{"compound": "half-Heusler PtDySb", "method": "r2SCAN meta-GGA", "DOS near EF (about ±0.2 eV) [states/eV per atom]": 2.592, "mean carrier speed at the Fermi energy [10⁵ m/s]": 0.459, "spin polarisation near the Fermi level [%]": -95.88, "largest local spin magnetic moment μ_spin [μB]": 4.776}
{"compound": "MnFe2Co3", "space_group": "P2/m", "method": "optB88-vdW", "DOS near EF (about ±0.2 eV) [states/eV per atom]": 1.482, "spin polarisation near the Fermi level [%]": 30.68, "largest local spin magnetic moment μ_spin [μB]": 1.611}